DFT results

| Formula | Symmetry | Functional | Remark | Result |
|---|---|---|---|---|
| Ge2LaPd2 | I4/mmm | PET-OMat-S (machine-learned potential) | - | unit cell volume 198.6 Å³; number of atoms in the cell 10; volume per atom 19.86 Å³ |
| Cu2TaTi | Pmmm | vdW-DF2 | - | volume of the conventional unit cell 62.49 Å³; number of formula units Z 1 |
| Al4Pt2V | R-3m | DFT-r2SCAN | not the ground state | cell volume (hexagonal axes, 21 atoms) 324.6 Å³ |
| Hf3Se5SnTe3 | P3m1 | r2SCAN+rVV10 | - | unit cell volume (Z = 1) 331.4 Å³; volume per atom 27.62 Å³ |
| Cu2ThBr6 | P-31m | BEEF-vdW | - | volume of the unit cell (9 atoms) 278.3 Å³ |
| Rb5Se3 | I4/m | r2SCAN+rVV10 | - | volume of the conventional unit cell 1123 Å³; number of atoms in the cell 32 |
| Ag16In15CmSe16S16 | P2 | r2SCAN+rVV10 | - | unit cell volume 1661 Å³; number of atoms in the cell 64; volume per atom 25.95 Å³ |
| CsO6Te2 | Fd-3m | DFT-r2SCAN | - | cell volume 1140 Å³; number of formula units Z 8; volume per atom 15.83 Å³ |
| Au2Pd3Ti | Cmmm | DFT-r2SCAN | - | unit cell volume (Z = 2) 188.3 Å³ |
| Ag3In | Pmmn | DFT-r2SCAN | - | volume of the unit cell 147.1 Å³; number of formula units Z 2 |
| C3S3Ti2V4 | C2/c | DFT-r2SCAN | - | unit cell volume 561.6 Å³; number of atoms in the cell 48; volume per atom 11.70 Å³ |
| As6In7N | R3 | DFT-PBEsol | - | unit cell volume (hexagonal axes) 1086 Å³; number of atoms in the cell 42 |
| Ba2CaMnSe4 | P2_1/m | DFT-r2SCAN | - | unit cell volume 478.2 Å³; number of atoms in the cell 16 |
| sphalerite-type cadmium telluride | - | WC | - | volume of the unit cell (Z = 4) 271.4 Å³ |
| HfNTa | P3m1 | DFT-r2SCAN | - | volume of the unit cell (3 atoms) 42.78 Å³ |
| AsMgPSn | R3m | DFT-PBEsol | - | volume of the conventional unit cell (hexagonal axes) 314.5 Å³; number of atoms in the cell 12 |